DFT results

Task: estimate the PBEsol result for cobalt tellurite (CoTeO3) in Pnma (remark: not the ground state).
Answer: conventional cell volume 229.8 Å³ and number of atoms in the cell 20

Q: What does PET-OMAD-S (machine-learned potential) give for HgMg2BN3 in I4/mmm?
A: The conventional cell volume is 335.9 Å³ and the number of formula units Z is 4.

Q: What does r2SCAN give for PtY2Rb2O6 in C2/m?
A: The conventional cell volume (Z = 2) is 378.4 Å³.

Task: estimate the SG4 result for InAg3Sr2 in Cm.
Answer: conventional cell volume 308.8 Å³ and number of atoms in the cell 12

Task: estimate the r2SCAN result for BiRb2O3 in Cm.
Answer: conventional cell volume (Z = 4) 518.4 Å³

Q: What does SCAN+rVV10 give for Sc3GaN3As in P3m1?
A: The conventional cell volume is 128.7 Å³ and the number of atoms in the cell is 8.

Q: What does PET-OMat-S (machine-learned potential) give for Li2SeS in P63mc?
A: The conventional cell volume is 143.4 Å³ and the number of formula units Z is 2.

Q: What does r²SCAN+rVV10 give for PdLa2As2 in P63/mmc?
A: The conventional cell volume is 251.1 Å³ and the number of atoms in the cell is 10.

Q: What does PBEsol give for Na2YS2F in Cmmm?
A: The conventional cell volume is 257.3 Å³ and the number of atoms in the cell is 12.

Task: estimate the PBEsol result for AuRbH4 in I4/mcm.
Answer: conventional cell volume (24 atoms) 394.3 Å³

Task: estimate the r²SCANh result for GaBaN in C2/m.
Answer: conventional cell volume (Z = 4) 283.4 Å³ and volume per atom 23.62 Å³

Q: What does r2SCAN give for CuAu5 in P4/mmm?
A: The conventional cell volume (6 atoms) is 99.21 Å³.